Computed values

Li3FeAl2O6 [C2/m] by DFT (r2SCAN) => volume of the conventional unit cell (Z = 2) 201.1 Å³
Sc3Ru2Si [P4/mmm] by HISS => volume of the conventional unit cell 99.13 Å³, number of atoms in the cell 6
Hf3InN4 [Pm-3m] by DFT-PBE => volume of the conventional unit cell (8 atoms) 97.16 Å³, volume per atom 12.15 Å³
beryllium iodide [I41/acd, tetragonal] by revPBE (remark: it relaxed far from the starting structure) => volume of the conventional unit cell (96 atoms) 4264 Å³
chalcopyrite silver gallium sulfide by r2SCAN+D4 => volume of the conventional unit cell 339.6 Å³, number of atoms in the cell 16
Mg3ZnS4 [Cm] by DFT-PBE => volume of the conventional unit cell 357.3 Å³, number of formula units Z 2, volume per atom 22.33 Å³
ZrNbO4 [R-3m, rhombohedral] by DFT-PBEsol => volume of the conventional unit cell (hexagonal axes, 18 atoms) 187.2 Å³
alpha-iron by revTPSS => volume of the conventional unit cell 21.72 Å³, number of atoms in the cell 2